Simulation summary

Crystal, Symmetry, Theory, Result
Ir3Hf2Si, R-3m, r2SCAN, modulus of elasticity in shear 118 GPa; modulus of elasticity 306 GPa; Poisson ratio (ν) 0.30; density 16.7 g/cm^3; bulk modulus 252 GPa; AU 0.56
CaSr5O6, C2/m, derived from diffusion Monte Carlo on cohesion (with LDA's fixed nodes) and from the RPA on formation and cohesion (on r2SCAN's orbitals), RPA underbinding in the cohesive energy 0.25 eV per atom
Ti2NiSb, P21/m, r2SCAN, cell volume per atom 17 Å3/atom
Zn5Ag5Sr2, Pmmm, r2SCAN, modulus of elasticity in shear 27 GPa; modulus of elasticity 71 GPa